{"compound": "Cu2BeSnS4", "space_group": "I-4", "system": "bands: hse06, direction: fastest, kelvin: 300, field: 100, length: 50", "method": "ensemble Monte Carlo (on r2SCAN's valleys corrected by HSE06)", "electron vd,max [10⁷ cm/s]": 1.14, "applied field needed to bring electrons to 90% of their highest drift velocity [kV/cm]": 26, "electron drift velocity reduction from E_peak to 2E_peak [%]": 12, "electron drift velocity at 100 kV/cm [10⁷ cm/s]": 0.97, "electron ⟨E⟩ at 100 kV/cm [eV]": 0.216, "electron ⟨v⟩ over the first 50 nm travelled at F = 100 kV/cm [10⁷ cm/s]": 1.27}
{"compound": "BaSrZnP2", "space_group": "Cmc21, no. 36", "system": "bands: hse06, direction: fastest, kelvin: 300, field: 100, length: 50, height: 0.38", "method": "ensemble Monte Carlo (on r2SCAN's valleys corrected by HSE06, with an input set by hand)", "remark": "with an input chosen by hand", "electron vd,max [10⁷ cm/s]": 1.57, "applied field needed to bring electrons to 90% of their highest drift velocity [kV/cm]": 58, "electron peak-velocity field [kV/cm]": 78, "electron drift velocity reduction from E_peak to 2E_peak [%]": 27, "electron drift velocity at 100 kV/cm [10⁷ cm/s]": 1.48, "electron ⟨E⟩ at 100 kV/cm [eV]": 0.386}